DFT results

compound; symmetry; functional; remark; result
NaSrFe₄As₄; Cmmm; r2SCAN; -; total spin moment 0.00 μB/formula unit
Bi₂TeO₆; P4₂/mnm; r2SCAN; -; net moment 0.00 μB/formula unit
Ta₁₃O₃₃; C2; r2SCAN; -; magnetic moment per formula unit 0.00 μB
CaMg3Si4O12; C2; r2SCAN; -; magnetic moment 0.00 μB per formula unit
tetragonal BaFe₂As₂; I4/mmm; RPBE; -; net magnetic moment 0.00 μB per formula unit
HfCo₃; Pm-3m; LDA; -; net moment per formula unit 1.03 μB
Li₂HgGeSe₄; P-42m; r2SCAN; -; total magnetic moment 0.00 μB/formula unit
Ru₃Rh; C2/m; r2SCAN; -; magnetic moment per formula unit 0.00 μB
CoNi₂Pd₃; Pmmn; r2SCAN; -; total spin moment per formula unit 4.68 μB
CuMg₂AlSe₄; I-4; r2SCANh; -; magnetic moment 0.00 μB per formula unit
LiMn2CuP2; P-4m2; r2SCAN; -; net magnetic moment 0.00 μB per formula unit
Mg₇Fe₂O₉; C2; r2SCAN+U; -; net magnetic moment 0.00 μB/formula unit
Ca7ZnTa32O88; C2; r2SCAN; -; net magnetic moment 0.00 μB/formula unit
Cd₂PuO₅; Cmcm; r2SCAN+U; -; total magnetic moment per formula unit 0.00 μ_B
Sr3Mn2O8; R-3m; HSE06; other calculations of this phase find no net moment; total spin moment 4.00 μB per formula unit
Ni₂₆Rh₂Pd₆Pt₄₃Zn; P3; r2SCAN; the magnetic order is undecided; total magnetic moment per formula unit 0.84 μ_B
Ta₇Ru₁₆Al₉; P4/mmm; r2SCAN; -; total magnetic moment per formula unit 0.00 μ_B
Gd6FeCl10; P-1; r2SCAN+rVV10; -; total spin moment 0.00 μB per formula unit
ZnInAlSe₄; I-4; r2SCAN; -; magnetic moment 0.00 μB/formula unit
MnFe₂Ni₃; C2/m; r2SCAN; another spin order may be lower; magnetic moment per formula unit 11.56 μB
Cs₂O; P4₂/nmc; PBE; -; total magnetic moment 0.00 μB per formula unit
LuPt; Pm-3m; PBEsol; -; magnetic moment 0.00 μB per formula unit
YAgO₂; P6₃/mmc; r2SCAN; -; magnetic moment 0.00 μB per formula unit
Mn3CrS6; R-3; r2SCAN; -; magnetic moment 15.0 μB per formula unit
RbNpGeO5; C2/c; r2SCAN; -; magnetic moment 0.00 μB per formula unit
EuCdGeS₄; Ama2; rev-vdW-DF2; in its own antiferromagnetic order; magnetic moment 0.00 μB per formula unit
ZrCo₂Ag; P4/mmm; r2SCAN; -; magnetic moment 0.85 μB/formula unit
LiAu3S2; Ibam; r2SCAN+rVV10; -; total spin moment 0.00 μB/formula unit
Ta2WCo9; P4/mmm; r2SCAN; -; magnetic moment 4.47 μB per formula unit
CsCl-type CoSi; -; r2SCAN-L; -; magnetic moment per formula unit 0.78 μB
Mn₃HgS₂Se₂; R3m; optB86b-vdW; not the ground state; net magnetic moment 14.95 μB per formula unit
Ba17O16; I4/m; optB86b-vdW; -; magnetic moment 0.00 μB/formula unit